First-principles data

Within HSE06, CaMg2 (P63/mmc) is found to have a unit-cell volume of 342.1 Å³ and a number of atoms in the cell of 12.

monoclinic Ga4NbO8 (No. 12) was studied in r2SCAN, where its unit-cell volume equals 300.2 Å³ and its number of atoms in the cell equals 26.

Within r2SCAN+rVV10, CuAlTe2 (P-4m2) is found to have a unit-cell volume of 108.2 Å³ and a number of atoms in the cell of 4.

Within MACE-MPA-0 (machine-learned potential), cubic YMgLa2 (No. 225) is found to have a unit-cell volume of 529.9 Å³, a number of atoms in the cell of 16 and a volume per atom of 33.12 Å³.

Within r2SCAN, monoclinic strontium monoaluminate (SrAl2O4) (No. 11) is found to have a unit-cell volume (Z = 2) of 155.4 Å³ and a volume per atom of 11.10 Å³.

Within r2SCAN, hexagonal LaH2F (No. 191) is found to have a unit-cell volume (Z = 1) of 70.42 Å³ and a volume per atom of 17.61 Å³.

cubic CsRbTeI6 (No. 216) was studied in PBEsol, where its unit-cell volume equals 1547 Å³ and its number of atoms in the cell equals 36.

Within HSEsol, vacancy-ordered double perovskite rubidium hexachloroplatinate(IV) is found to have a unit-cell volume (36 atoms) of 976.7 Å³ and a volume per atom of 27.13 Å³.

tetragonal HfZrNb2Si2 (No. 107) was studied in PBEsol, where its unit-cell volume equals 209.9 Å³, its number of atoms in the cell equals 12 and its volume per atom equals 17.49 Å³.

Zr4Al (I4/mmm) was studied in PET-OMat-S (machine-learned potential), where its unit-cell volume (10 atoms) equals 218.3 Å³.

Within PBE0, monoclinic K8Li8Pb7RhF48 (No. 5) is found to have a unit-cell volume of 2390 Å³ and a number of atoms in the cell of 144.

Within r2SCAN, tetragonal Ti6C2N (No. 136) is found to have a unit-cell volume of 230.9 Å³ and a number of atoms in the cell of 18.

Within BEEF-vdW, IrNi3Au6Al2 (P3m1) is found to have a unit-cell volume (12 atoms) of 202.0 Å³.

Within PBE, tetragonal Li2TaSbO6 (No. 83) is found to have a unit-cell volume (Z = 1) of 115.6 Å³.

Within PBE, tetragonal titanium(IV) selenide (TiSe2) (No. 137) is found to have a unit-cell volume (6 atoms) of 129.3 Å³.

Within PBEsol, TiAl3-type Pd3In (No. 139) is found to have a unit-cell volume of 125.2 Å³, a number of atoms in the cell of 8 and a volume per atom of 15.65 Å³.

orthorhombic Hf2SnGeO8 (No. 65) was studied in MACE-MPA-0 (machine-learned potential), where its unit-cell volume equals 286.1 Å³ and its number of formula units Z equals 2.

Within PBE+U, orthorhombic WVO4 (No. 33) is found to have a unit-cell volume (24 atoms) of 270.2 Å³.

orthorhombic tridymite (silicon dioxide) (No. 20) was studied in PET-OMAD-S (machine-learned potential), where its unit-cell volume equals 369.1 Å³ and its number of formula units Z equals 8.

Within r2SCAN+rVV10, trigonal Mg3BiAs2P (No. 156) is found to have a unit-cell volume (Z = 11) of 1721 Å³.

Within PBEsol, Sn3Bi2Se3Te3 (C2/m) is found to have a unit-cell volume of 663.0 Å³, a number of formula units Z of 2 and a volume per atom of 30.14 Å³.

Within MACE-MPA-0 (machine-learned potential), triclinic HfSnSe3S (No. 1) (remark: doubtful: it relaxed to a cell whose proportions differ from the given one's by over 8%) is found to have a unit-cell volume of 284.4 Å³ and a number of atoms in the cell of 12.

Ca2V2O7 (C2/m) was studied in LDA, where its unit-cell volume (22 atoms) equals 310.4 Å³.

Within PBE+D3(BJ), trigonal TiSSe (No. 156) is found to have a unit-cell volume of 57.96 Å³, a number of formula units Z of 1 and a volume per atom of 19.32 Å³.